Simulation summary

Q: What does PBEsol+DMFT give for the (112̄0) surface of rhombohedral V₂ZnN (No. 166) (slab thickness = 4.3 Å)?
A: The γ is 8.340 mJ/(mol K²).

Task: estimate the PBEsol+DMFT result for FeMg6Ge2 (P-62m) (-1.5% biaxial strain in the (11-20) plane).
Answer: γ 107.73 mJ/(mol K²)